Computed values

CdZn4SSe4 (I-4m2) by PET-OMat-S (machine-learned potential) => wavenumber of the lowest-lying optical phonon at the Brillouin zone centre (negative if imaginary) 42.00 cm⁻¹
Sr2Cu4GaSn3 (P-4m2), neutral Sn vacancy (5-fold site), 30-atom cell, from the pure elements by PET-MAD-S 1.6 (machine-learned potential) => ΔEf 1.95 eV
CdFIO3 (#19) by DFT (r2SCAN) => principal component of the electric field gradient at the cadmium site -2.37 ×10²¹ V/m², Cd quadrupolar asymmetry parameter ηQ 0.22, principal component of the electric field gradient at the iodine site -56.3 ×10²¹ V/m², I quadrupolar asymmetry parameter ηQ 0.06, unsigned quadrupole coupling constant (QCC) of I 937 MHz, max. NQR freq. (I) 281 MHz
HfP2Pd7 (#139) by DFT (r2SCAN) => bulk modulus K 181 GPa
F6PtRh (#2) by DFT (r2SCAN) (remark: without LO-TO splitting) => highest Γ-point phonon frequency 547 cm⁻¹
CsPt2Zn3 (#63) by DFT (r2SCAN) => formation energy per atom -0.44 eV atom⁻¹
CdF2OPb (#63) by r2SCAN+rVV10 shifted to the HSE06 gap => zero-frequency electronic refractive index 1.97, ion-clamped dielectric constant 3.87, real part of the complex refractive index at 589 nm 2.02, long-wavelength birefringence 0.084, birefringence at a wavelength of 589 nm 0.106, Abbe number 23
Sn-for-In substitution at the TiN/InP interface, TiN(001) ∥ InP(001), incorporated dose: 0.72x10^14 at/cm2 by DFT (r2SCAN) (remark: the Fermi level reaches a band edge; an idealized interface; this method failed its lab check on Si and Ge) => ΔSBH for electrons (doped − undoped) -0.16 eV